First-principles data

EuMnNH2 (P4/mmm, no. 123)
functional: r²SCAN
ħω_p (intraband, unscreened): 1.94 eV
lowest principal unscreened plasma frequency: 0.75 eV
energy of the lowest plasmon mode: 13.17 eV
absorptance averaged over the solar spectrum in the opaque limit: 55 %
T_vis of a 10 nm film: 46 %
width of the energy range where the principal components of Re ε differ in sign: 0.00 eV

Pd8Zn3P2 (Cmmm, no. 65)
functional: r²SCAN
ħω_p (intraband, unscreened): 4.12 eV
lowest principal unscreened plasma frequency: 3.78 eV
energy of the lowest plasmon mode: 15.38 eV
−Re(ε)/Im(ε) at a wavelength of 633 nm: 0.37
absorptance averaged over the solar spectrum in the opaque limit: 39 %
T_vis of a 10 nm film: 30 %

Ba2Pd6ZnP (R-3m, no. 166)
functional: r²SCAN
ħω_p (intraband, unscreened): 1.49 eV
lowest principal unscreened plasma frequency: 0.98 eV
energy of the lowest plasmon mode: 19.21 eV
absorptance averaged over the solar spectrum in the opaque limit: 48 %
T_vis of a 10 nm film: 27 %
width of the energy range where the principal components of Re ε differ in sign: 0.00 eV

SrTa2Nb2O6 (P4/mmm)
functional: r²SCAN
ħω_p (intraband, unscreened): 3.36 eV
lowest principal unscreened plasma frequency: 3.10 eV
energy of the lowest plasmon mode: 13.56 eV
absorptance averaged over the solar spectrum in the opaque limit: 61 %
T_vis of a 10 nm film: 35 %
width of the energy range where the principal components of Re ε differ in sign: 0.00 eV

Sr2Cu3ZnSn4 (P-4m2, no. 115)
functional: r²SCAN
ħω_p (intraband, unscreened): 5.22 eV
lowest principal unscreened plasma frequency: 3.89 eV
energy of the lowest plasmon mode: 12.10 eV
−Re(ε)/Im(ε) at a wavelength of 633 nm: 0.17
absorptance averaged over the solar spectrum in the opaque limit: 40 %
T_vis of a 10 nm film: 37 %

BaLa2Ni (R3m, no. 160)
functional: r²SCAN
ħω_p (intraband, unscreened): 1.84 eV
lowest principal unscreened plasma frequency: 1.64 eV
energy of the lowest plasmon mode: 9.01 eV
−Re(ε)/Im(ε) at a wavelength of 633 nm: 0.34
absorptance averaged over the solar spectrum in the opaque limit: 42 %
T_vis of a 10 nm film: 35 %

Ti2PdSn (I4/mmm)
functional: r²SCAN
ħω_p (intraband, unscreened): 4.53 eV
lowest principal unscreened plasma frequency: 2.86 eV
energy of the lowest plasmon mode: 15.29 eV
absorptance averaged over the solar spectrum in the opaque limit: 45 %
T_vis of a 10 nm film: 28 %
width of the energy range where the principal components of Re ε differ in sign: 0.00 eV

Pd6AuSn (P4/mmm, no. 123)
functional: r²SCAN
ħω_p (intraband, unscreened): 5.01 eV
−Re(ε)/Im(ε) at a wavelength of 633 nm: 0.39
absorptance averaged over the solar spectrum in the opaque limit: 34 %
T_vis of a 10 nm film: 27 %
width of the energy range where the principal components of Re ε differ in sign: 0.00 eV
average interband ε₂ between 800 and 2500 nm: 41

LuFe2 (P6_3/mmc, no. 194)
functional: r²SCAN
ħω_p (intraband, unscreened): 2.89 eV
lowest principal unscreened plasma frequency: 2.75 eV
energy of the lowest plasmon mode: 15.95 eV
absorptance averaged over the solar spectrum in the opaque limit: 42 %
T_vis of a 10 nm film: 21 %
width of the energy range where the principal components of Re ε differ in sign: 0.00 eV

Mn2CrGa (P4/mmm, no. 123)
functional: r²SCAN
ħω_p (intraband, unscreened): 4.29 eV
lowest principal unscreened plasma frequency: 3.45 eV
energy of the lowest plasmon mode: 14.89 eV
−Re(ε)/Im(ε) at a wavelength of 633 nm: 0.04
absorptance averaged over the solar spectrum in the opaque limit: 45 %
T_vis of a 10 nm film: 27 %

TiIr2 (C2/m)
functional: r²SCAN
ħω_p (intraband, unscreened): 4.39 eV
lowest principal unscreened plasma frequency: 3.71 eV
absorptance averaged over the solar spectrum in the opaque limit: 39 %
T_vis of a 10 nm film: 11 %
width of the energy range where the principal components of Re ε differ in sign: 0.00 eV
average interband ε₂ between 800 and 2500 nm: 41

rhombohedral Bi
functional: r2SCAN+rVV10
ħω_p (intraband, unscreened): 2.12 eV
lowest principal unscreened plasma frequency: 1.95 eV
energy of the lowest plasmon mode: 13.83 eV
−Re(ε)/Im(ε) at a wavelength of 633 nm: 0.48
absorptance averaged over the solar spectrum in the opaque limit: 26 %
T_vis of a 10 nm film: 9 %

TaNb5Ir2 (P-4m2, no. 115)
functional: r²SCAN
ħω_p (intraband, unscreened): 4.05 eV
energy of the lowest plasmon mode: 16.12 eV
−Re(ε)/Im(ε) at a wavelength of 633 nm: 0.09
absorptance averaged over the solar spectrum in the opaque limit: 34 %
T_vis of a 10 nm film: 11 %
width of the energy range where the principal components of Re ε differ in sign: 0.00 eV

CaLa2MgO (P4/mmm, no. 123)
functional: r2SCAN+rVV10
ħω_p (intraband, unscreened): 3.31 eV
lowest principal unscreened plasma frequency: 2.84 eV
energy of the lowest plasmon mode: 10.91 eV
−Re(ε)/Im(ε) at a wavelength of 633 nm: 0.43
absorptance averaged over the solar spectrum in the opaque limit: 43 %
T_vis of a 10 nm film: 36 %

Au8Ga2Sn (C2/m, no. 12)
functional: r²SCAN
ħω_p (intraband, unscreened): 6.10 eV
lowest principal unscreened plasma frequency: 5.75 eV
energy of the lowest plasmon mode: 10.72 eV
−Re(ε)/Im(ε) at a wavelength of 633 nm: 1.1
absorptance averaged over the solar spectrum in the opaque limit: 24 %
T_vis of a 10 nm film: 25 %

AgHf4Te8 (F-43m)
functional: r2SCAN+rVV10
ħω_p (intraband, unscreened): 2.11 eV
energy of the lowest plasmon mode: 0.58 eV
width of the transparent region above the plasmon frequency: 0.00 eV
absorptance averaged over the solar spectrum in the opaque limit: 64 %
T_vis of a 10 nm film: 40 %
average interband ε₂ between 800 and 2500 nm: 4.9

TiCo2Au (P4/mmm, no. 123)
functional: r²SCAN
ħω_p (intraband, unscreened): 3.47 eV
lowest principal unscreened plasma frequency: 3.23 eV
energy of the lowest plasmon mode: 12.35 eV
absorptance averaged over the solar spectrum in the opaque limit: 37 %
T_vis of a 10 nm film: 9 %
width of the energy range where the principal components of Re ε differ in sign: 0.00 eV

BaSr2CaRh (P4/mmm)
functional: r²SCAN
ħω_p (intraband, unscreened): 2.50 eV
lowest principal unscreened plasma frequency: 2.44 eV
energy of the lowest plasmon mode: 5.48 eV
−Re(ε)/Im(ε) at a wavelength of 633 nm: 0.10
absorptance averaged over the solar spectrum in the opaque limit: 48 %
T_vis of a 10 nm film: 40 %

MgPdPt14 (P4/mmm, no. 123)
functional: r²SCAN
ħω_p (intraband, unscreened): 5.65 eV
lowest principal unscreened plasma frequency: 5.37 eV
−Re(ε)/Im(ε) at a wavelength of 633 nm: 1.1
absorptance averaged over the solar spectrum in the opaque limit: 21 %
T_vis of a 10 nm film: 20 %
width of the energy range where the principal components of Re ε differ in sign: 0.00 eV

TaCuZn2 (P4mm, no. 99)
functional: r²SCAN
ħω_p (intraband, unscreened): 6.21 eV
lowest principal unscreened plasma frequency: 5.14 eV
energy of the lowest plasmon mode: 16.04 eV
absorptance averaged over the solar spectrum in the opaque limit: 40 %
T_vis of a 10 nm film: 28 %
width of the energy range where the principal components of Re ε differ in sign: 0.00 eV

AsSe (Pmma, no. 51)
functional: r2SCAN+rVV10
ħω_p (intraband, unscreened): 4.08 eV
lowest principal unscreened plasma frequency: 0.29 eV
energy of the lowest plasmon mode: 5.24 eV
threshold photon energy ħω_ib for interband absorption: 0.95 eV
absorptance averaged over the solar spectrum in the opaque limit: 58 %

Fe6AlSi (P4/mmm, no. 123)
functional: r²SCAN
ħω_p (intraband, unscreened): 3.92 eV
energy of the lowest plasmon mode: 19.57 eV
−Re(ε)/Im(ε) at a wavelength of 633 nm: 0.40
absorptance averaged over the solar spectrum in the opaque limit: 37 %
T_vis of a 10 nm film: 22 %
width of the energy range where the principal components of Re ε differ in sign: 0.00 eV

Y2Ni7Zn3 (P2/m, no. 10)
functional: r²SCAN
ħω_p (intraband, unscreened): 3.32 eV
lowest principal unscreened plasma frequency: 3.06 eV
energy of the lowest plasmon mode: 13.18 eV
−Re(ε)/Im(ε) at a wavelength of 633 nm: 0.32
absorptance averaged over the solar spectrum in the opaque limit: 35 %
T_vis of a 10 nm film: 24 %

Ca2NiIr2 (Immm, no. 71)
functional: r²SCAN
ħω_p (intraband, unscreened): 5.60 eV
lowest principal unscreened plasma frequency: 1.36 eV
energy of the lowest plasmon mode: 9.43 eV
−Re(ε)/Im(ε) at a wavelength of 633 nm: 0.13
absorptance averaged over the solar spectrum in the opaque limit: 45 %